Q: What does r²SCAN+rVV10 give for NaTlI [P4/nmm]?
A: The ρ is 5.99 g/cc, the cohesion energy is 2.44 eV per atom and the total DOS at the Fermi energy is 0.21 per eV per atom.

Q: What does r²SCAN+rVV10 give for Mg3TeS2 [Cmc21]?
A: The ρ is 2.86 g/cc, the energy relative to competing phases is 51 meV per atom and the cohesion energy is 3.78 eV per atom.

Q: What does DFT (PBE) give for CsHoCdTe3 [Cmcm]?
A: The ρ is 5.64 g/cc and the energy relative to competing phases is -15 meV per atom.
Measurements on it find a density of 5.977 g/cm³ (orthorhombic, calculated from X-ray cell).

Q: What does DFT (r2SCAN) give for CsLuO2 [R-3m]?
A: The ρ is 7.93 g/cc, the energy relative to competing phases is 0 meV per atom and the cohesion energy is 5.50 eV per atom.
In the lab, CsLuO2 (phase not stated) shows a density of 7.8 g/cm³.